- monoclinic Al14Ca11O32 (space group C2): r²SCAN electron effective mass m* 0.56 m_0